## rhombohedral HgGeBr2 (space group R3m, No. 160)
r²SCAN+rVV10 shifted to the HSE06 gap results
computed blueshift of the absorption onset from the bandgap: 0.83 eV
direct-transition absorption onset at α = 10 × 10⁴ cm⁻¹: 3.09 eV
coefficient of direct absorption for 589 nm light: 0.00 per μm
ideal PCE at 0.5 μm absorber thickness (direct transitions only): 5.2 %